crystal, space group, functional, europium electric field gradient (Vzz) [×10²¹ V/m²], asymmetry parameter η of the Eu EFG tensor, magnitude of the Eu quadrupole coupling constant [MHz], highest Eu NQR frequency [MHz], copper electric field gradient (Vzz) [×10²¹ V/m²], asymmetry parameter η of the Cu EFG tensor
EuCuIn4, Cmcm, r2SCAN meta-GGA, 5.54, 0.33, 121, 35.5, -0.37, 0.43